Calculated properties

| compound | space group | theory | result |
|---|---|---|---|
| trigonal Sr-Pd-Sn compound Sr2PdSn6 | P-3m1, No. 164 | DFT (r2SCAN) | density of states at the Fermi level with spin-orbit coupling 0.37 per eV per atom |
| monoclinic thallium manganese uranium selenide Tl2MnUSe4 | P2/m, No. 10 | r2SCAN+rVV10 | density of states at the Fermi level with spin-orbit coupling 0.26 per eV per atom |
| tetragonal Ta-Au compound TaAu2 | I4/mmm, No. 139 | DFT (r2SCAN) | density of states at the Fermi level with spin-orbit coupling 0.53 per eV per atom |
| tetragonal V-W-Sn compound VWSn | I4/mmm, No. 139 | DFT (r2SCAN) | density of states at the Fermi level with spin-orbit coupling 0.54 per eV per atom |
| tetragonal Gd1 N4 S5 U4 | I4/mmm, No. 139 | DFT (r2SCAN) | density of states at the Fermi level with spin-orbit coupling 0.79 per eV per atom |
| tetragonal Fe-Au compound FeAu8 | I4/mmm, No. 139 | DFT (r2SCAN) | density of states at the Fermi level with spin-orbit coupling 0.41 per eV per atom |
| MgPt5Au2 | I4/mmm | DFT (r2SCAN) | density of states at the Fermi level with spin-orbit coupling 0.83 per eV per atom |
| cubic barium yttrium platinum oxide Ba2YPtO6 | Fm-3m, No. 225 | DFT (r2SCAN) | density of states at the Fermi level with spin-orbit coupling 0.50 per eV per atom |
| Mg4Pd2Sn5 | P2/m | DFT (r2SCAN) | density of states at the Fermi level with spin-orbit coupling 0.37 per eV per atom |
| VZnSn4 | P4/mcc | DFT (r2SCAN) | density of states at the Fermi level with spin-orbit coupling 0.52 per eV per atom |
| monoclinic Ba-Ag-Au compound Ba4Ag3Au | Pm, No. 6 | DFT (r2SCAN) | density of states at the Fermi level with spin-orbit coupling 0.64 per eV per atom |
| SrGaIrO6 | P312 | DFT (r2SCAN) | density of states at the Fermi level with spin-orbit coupling 0.29 per eV per atom |
| rhombohedral La-Rh-Ir-Pt compound La6RhIrPt2 | R3, No. 146 | DFT (r2SCAN) | density of states at the Fermi level with spin-orbit coupling 0.76 per eV per atom; E_coh (SOC) 5.33 eV per atom |
| Cs2VI5Cl | Cm | r2SCAN+U+rVV10 | density of states at the Fermi level with spin-orbit coupling 0.65 per eV per atom |
| monoclinic tantalum beryllium phosphide Ta2BeP | P21/m, No. 11 | DFT (r2SCAN) | density of states at the Fermi level with spin-orbit coupling 0.42 per eV per atom; E_coh (SOC) 6.26 eV per atom |
| Tl3Ce3GeSe8 | R-3m | r2SCAN+rVV10 | density of states at the Fermi level with spin-orbit coupling 0.94 per eV per atom |
| hexagonal C1 Hf1 Se1 Ti1 | P-6m2, No. 187 | DFT (r2SCAN) | density of states at the Fermi level with spin-orbit coupling 0.23 per eV per atom |
| tetragonal Ca-Zr-Ir compound CaZr2Ir2 | I4/mmm, No. 139 | DFT (r2SCAN) | density of states at the Fermi level with spin-orbit coupling 0.65 per eV per atom; E_coh (SOC) 5.98 eV per atom |
| monoclinic hafnium tungsten aluminum carbide Hf4W2Al3C3 | C2/c, No. 15 | DFT (r2SCAN) | density of states at the Fermi level with spin-orbit coupling 0.29 per eV per atom; E_coh (SOC) 6.68 eV per atom |
| orthorhombic Bi1 C1 Si1 Y4 | Cmcm, No. 63 | DFT (r2SCAN) | density of states at the Fermi level with spin-orbit coupling 0.55 per eV per atom |
| monoclinic calcium gold germanide Ca4Au5Ge2 | P2/m, No. 10 | DFT (r2SCAN) | density of states at the Fermi level with spin-orbit coupling 0.40 per eV per atom |
| monoclinic Sb1 Sc8 Te3 | Pm, No. 6 | DFT (r2SCAN) | density of states at the Fermi level with spin-orbit coupling 0.68 per eV per atom |
| orthorhombic europium iridium germanide EuIrGe2 | Cmcm, No. 63 | DFT (r2SCAN) | density of states at the Fermi level with spin-orbit coupling 0.83 per eV per atom |
| Ba2Au3Ge5 | Ibam | DFT (r2SCAN) | density of states at the Fermi level with spin-orbit coupling 0.32 per eV per atom |
| tetragonal Co-Ir-Al compound CoIr2Al3 | P4/mmm, No. 123 | DFT (r2SCAN) | density of states at the Fermi level with spin-orbit coupling 0.16 per eV per atom; E_coh (SOC) 5.56 eV per atom |
| tetragonal Sr-Ca-Au compound SrCa2Au2 | P4/mbm, No. 127 | DFT (r2SCAN) | density of states at the Fermi level with spin-orbit coupling 0.81 per eV per atom |
| tetragonal hafnium palladium antimonide HfPd9Sb2 | P4/mmm, No. 123 | DFT (r2SCAN) | density of states at the Fermi level with spin-orbit coupling 0.49 per eV per atom |
| rhombohedral Cs-Pd-Au compound Cs2Pd2Au | R-3m, No. 166 | r2SCAN+rVV10 | density of states at the Fermi level with spin-orbit coupling 0.53 per eV per atom |
| orthorhombic calcium palladium antimonide Ca3Pd4Sb4 | Immm, No. 71 | DFT (r2SCAN) | density of states at the Fermi level with spin-orbit coupling 0.37 per eV per atom |
| tetragonal Sc-Mg-Hf compound Sc9MgHf2 | P4/mmm, No. 123 | DFT (r2SCAN) | density of states at the Fermi level with spin-orbit coupling 1.11 per eV per atom; E_coh (SOC) 4.07 eV per atom |
| Ca3Bi2F | Pnma | r2SCAN+rVV10 | density of states at the Fermi level with spin-orbit coupling 0.18 per eV per atom |
| orthorhombic Ta-W-Rh compound Ta6W5Rh | Immm, No. 71 | DFT (r2SCAN) | density of states at the Fermi level with spin-orbit coupling 0.45 per eV per atom; E_coh (SOC) 7.55 eV per atom |